Ca3Hf2ZrN6 [C2/m] | r2SCAN | single-crystal elastic constant C11: 392 GPa | single-crystal elastic constant C12: 88.6 GPa | single-crystal elastic constant C13: 72.7 GPa | single-crystal elastic constant C22: 392 GPa | single-crystal elastic constant C23: 72.9 GPa | single-crystal elastic constant C33: 363 GPa
Na2TlMnF8 [C2/m] | r2SCAN with spin–orbit coupling | magnetocrystalline anisotropy coefficient: 0.35 MJ/m³ | MCA energy: 0.36 meV per magnetic atom | μ₀H_a: 3.1 T | magnetic hardness parameter κ: 2.36 | theoretical (BH)_max: 16 kJ/m³ | net spin magnetization: 0.28 T
AgInO(SeO4) [C2/c] | r2SCAN with spin–orbit coupling | spin splitting ΔEVB: 0.00 meV | linear spin-splitting coefficient for holes: 0.00 eV Å | conduction-band spin splitting: 0.00 meV | conduction-band spin-splitting coefficient α: 0.00 eV Å
Ti6CoIr5 [Cmmm] | r2SCAN | V/N: 14.7 Å³ per atom
WMo7 [P4/mmm], neutral W vacancy, 32-atom cell | HSE06 (remark: doubtful) | density of states within about 0.4 eV of the Fermi energy: 0.459 states/eV per atom
Y6C2Se2S [C2/m] | r2SCAN | reflectance (λ = 450 nm): 31 % | reflectance (λ = 550 nm): 32 % | reflectance (λ = 633 nm): 27 % | reflectance (λ = 650 nm): 27 %
P-3m1 La2O3(01-11) on Fd-3m Ge(111), fit 2 | r2SCAN+rVV10 | work per unit area to separate the interface into two free surfaces: 1.49 J m-2 | smallest cross-interface atomic separation: 1.86 Å | potential step due to the interface dipole: -2.37 eV
La2Pd4Ga3Bi [P-4m2] | r2SCAN | electron occupation of the 5d subshell per lanthanum atom: 1.9 | lanthanum 5d band centre (filled states only, Fermi level at zero): -2.49 eV | electron occupation of the 4f subshell per lanthanum atom: 0.2 | lanthanum 4f band centre (filled states only, Fermi level at zero): -1.85 eV | electron occupation of the 4d subshell per palladium atom: 9.3 | palladium 4d band centre (filled states only, Fermi level at zero): -3.39 eV
Ta8V8Fe5Co3 [P422] | HSE06 | E_form: 0.31 eV/atom
Ba3Sr3Sb2P4 [P-62m] | r2SCAN+rVV10 | electron occupation of the 3p subshell per phosphorus atom: 4.5 | DOS-weighted average of E − E_VBM over occupied P 3p states: -1.97 eV
GeSb2Se4, atomically thin sheet | MACE-MPA-0 (machine-learned potential) (remark: doubtful: it includes the strain energy of another functional's geometry) | E_form: -0.23 eV/atom
RbNaTlSb [R3m] | r2SCAN+rVV10 | ab-plane hole mass: 0.52 mₑ | effective hole mass along the crystallographic c axis: 1.3 mₑ